{"compound": "ferroelectric orthorhombic HfO2 (100)/tetragonal ZrO2 (001) interface", "method": "r²SCAN+rVV10", "work per unit area to separate the interface into two free surfaces [J/m2]": 3.52, "smallest cross-interface atomic separation [Å]": 2.13, "interfacial dipole [eV]": 0.16}
{"compound": "In (110)/1T'-MoTe2 (001) interface", "method": "r²SCAN+rVV10", "work per unit area to separate the interface into two free surfaces [J/m2]": 0.499, "smallest cross-interface atomic separation [Å]": 3.06, "Φ(In) − Φ(MoTe2) [eV]": -0.642}
{"compound": "P-3m1 Ti2O(0001) on Fd-3m ZnGa2O4(111)", "method": "r²SCAN+rVV10", "remark": "this method failed a lab check: work of separation", "work per unit area to separate the interface into two free surfaces [J/m2]": 3.68}
{"compound": "IrO2 (110)/GeSb2Te4 (0001) interface", "method": "r²SCAN+rVV10", "remark": "this method failed a lab check: work of separation", "work per unit area to separate the interface into two free surfaces [J/m2]": 0.89}
{"compound": "TiSb2 (110)/BeTe (110) interface", "method": "r²SCAN+rVV10", "remark": "this method failed a lab check: work of separation", "work per unit area to separate the interface into two free surfaces [J/m2]": 0.609}
{"compound": "Ti (0001)/LaRh2 (111) interface", "method": "r²SCAN+rVV10", "work per unit area to separate the interface into two free surfaces [J/m2]": 3.33, "smallest cross-interface atomic separation [Å]": 2.34, "Φ(Ti) − Φ(LaRh2) [eV]": 1.53}
{"compound": "I4/mcm CuAl2(110) on Fm-3m HfO2(111)", "method": "r²SCAN+rVV10", "remark": "this method failed a lab check: work of separation", "work per unit area to separate the interface into two free surfaces [J/m2]": 0.88}
{"compound": "MgI2 (0001)/cubic HfO2 (111) interface", "method": "r²SCAN+rVV10", "work per unit area to separate the interface into two free surfaces [J/m2]": 0.252, "smallest cross-interface atomic separation [Å]": 3.29, "interfacial dipole [eV]": -0.0339}
{"compound": "Ta2Si (112)/Ti3O (0001) interface", "method": "r²SCAN+rVV10", "work per unit area to separate the interface into two free surfaces [J/m2]": 4.66, "smallest cross-interface atomic separation [Å]": 2.56, "Φ(Ta2Si) − Φ(Ti3O) [eV]": -0.52}
{"compound": "Fm-3m Ca(111) on I4/m Nb5Se4(100)", "method": "r²SCAN+rVV10", "work per unit area to separate the interface into two free surfaces [J/m2]": 1.05, "smallest cross-interface atomic separation [Å]": 2.73, "Φ(Ca) − Φ(Nb5Se4) [eV]": -0.984}
{"compound": "HfSiO4 (100)/Au2O3 (100) interface", "method": "r²SCAN+rVV10", "work per unit area to separate the interface into two free surfaces [J/m2]": 0.63, "smallest cross-interface atomic separation [Å]": 1.94, "interfacial dipole [eV]": -0.35}
{"compound": "P42/mnm TiO2(100) on R-3m Ca2AsI(10-14)", "method": "r²SCAN+rVV10", "work per unit area to separate the interface into two free surfaces [J/m2]": 1.09, "smallest cross-interface atomic separation [Å]": 2.20, "interfacial dipole [eV]": 1.55}
{"compound": "Cs (100)/Pb2O3 (10-1) interface", "method": "r²SCAN+rVV10", "remark": "this method failed a lab check: work of separation", "work per unit area to separate the interface into two free surfaces [J/m2]": 1.59}
{"compound": "CoSn (10-10)/WC (11-20) interface", "method": "r²SCAN+rVV10", "work per unit area to separate the interface into two free surfaces [J/m2]": 3.58, "smallest cross-interface atomic separation [Å]": 2.04, "Φ(CoSn) − Φ(WC) [eV]": -0.41}
{"compound": "Pm-3m LaB6(111) on Pm-3m BaNbO3(111)", "method": "r²SCAN+rVV10", "work per unit area to separate the interface into two free surfaces [J/m2]": 3.04, "smallest cross-interface atomic separation [Å]": 2.42, "Φ(LaB6) − Φ(BaNbO3) [eV]": -0.158}
{"compound": "Na (110) on a Ta-ended TaN (0001) (tungsten carbide type) substrate", "method": "r²SCAN+rVV10", "reversible work per unit area to separate the interface into two free surfaces [J/m2]": 1.62, "effective work of adhesion min(W_sep, 2γ_metal) [J/m2]": 0.526, "equilibrium contact angle [°]": 0, "equilibrium interfacial distance d0 [Å]": 2.86}
{"compound": "MoB2 (10-14)/MoN (10-11) interface", "method": "r²SCAN+rVV10", "work per unit area to separate the interface into two free surfaces [J/m2]": 3.81, "smallest cross-interface atomic separation [Å]": 2.13, "Φ(MoB2) − Φ(MoN) [eV]": 1.16}
{"compound": "P63mc ZnO(10-10) on Pmn21 AgCd2GaS4(110)", "method": "r²SCAN+rVV10", "work per unit area to separate the interface into two free surfaces [J/m2]": 0.771, "smallest cross-interface atomic separation [Å]": 2.27, "interfacial dipole [eV]": -0.408}
{"compound": "TiTc (110)/TiSi2 (010) [Fddd] interface, fit 2", "method": "r²SCAN+rVV10", "work per unit area to separate the interface into two free surfaces [J/m2]": 4.15, "smallest cross-interface atomic separation [Å]": 2.40, "Φ(TiTc) − Φ(TiSi2) [eV]": 0.360}
{"compound": "Ba2SnO4 (001)/monoclinic Ga2O3 (100) interface", "method": "r²SCAN+rVV10", "work per unit area to separate the interface into two free surfaces [J/m2]": 0.82, "smallest cross-interface atomic separation [Å]": 1.98, "interfacial dipole [eV]": -2.31}
{"compound": "Pn-3m Ag2O(110) on F-43m ThNiSn(110)", "method": "r²SCAN+rVV10", "work per unit area to separate the interface into two free surfaces [J/m2]": 4.65, "smallest cross-interface atomic separation [Å]": 1.97, "interfacial dipole [eV]": 0.17}
{"compound": "Li (110) on a Hf-ended aluminium diboride-type HfB2 (0001) substrate", "method": "r²SCAN+rVV10", "reversible work per unit area to separate the interface into two free surfaces [J/m2]": 2.18, "effective work of adhesion min(W_sep, 2γ_metal) [J/m2]": 1.10, "equilibrium contact angle [°]": 0, "equilibrium interfacial distance d0 [Å]": 2.61}
{"compound": "Ti5Si3 (10-10)/HfW2 (110) interface", "method": "r²SCAN+rVV10", "work per unit area to separate the interface into two free surfaces [J/m2]": 5.84, "smallest cross-interface atomic separation [Å]": 2.41, "Φ(Ti5Si3) − Φ(HfW2) [eV]": 0.02}